Computed values

Task: estimate the r2SCAN + SOC result for electrons in SnGa4Sb2Se in I-42m, #121 (remark: The undoped crystal's own electrons and holes change the coefficient by 10 μV/K or more up to 10¹⁸ per cm³ at 600 K and up to 10¹⁹ at 900 K, and the second set's often at heavier doping and lower temperature too. Those values hang on the gap, and on giving electrons and holes the same relaxation time. r2SCAN usually makes a gap too narrow. HSE06 gives these bands a gap of 0.59 eV).
Answer: thermopower at 300 K for a doping level of 1e+18 cm⁻³ -188 uV/K, thermopower at 300 K for a doping level of 1e+19 cm⁻³ -118 uV/K and thermopower at 300 K for a doping level of 1e+20 cm⁻³ -47 uV/K